Calculated properties

Y5Ru2O12 (space group C2/m, monoclinic) was studied in r²SCAN, where its maximum local magnetic moment equals 1.34 Bohr magnetons, its μ0M equals 0.00 T and its E(lowest non-FM order) − E(FM) equals -12 meV per magnetic atom. AgAuSe (space group Cc) was studied in r²SCAN+rVV10, where its Bader volume averaged over Ag sites equals 22.1 Å^3, its Bader volume averaged over Au sites equals 26.2 Å^3 and its Bader volume averaged over Se sites equals 25.9 Å^3. Within r²SCAN, Hf2Mn3Ga (space group P63/mmc) is found to have a magnitude of e²qQ/h at the Mn site of 27.4 MHz, a frequency of the uppermost Mn NQR line of 8.09 MHz, a Vzz(Ga) of -2.72 ×10²¹ V/m², a Ga quadrupolar asymmetry parameter ηQ of 0.22, a magnitude of e²qQ/h at the Ga site of 11.3 MHz and a frequency of the uppermost Ga NQR line of 5.67 MHz. Within HSE06, Ga(SO4)F (space group C2/c, monoclinic) is found to have a calculated minimum direct energy gap of 6.25 eV and a calculated band gap including spin-orbit coupling of 6.25 eV.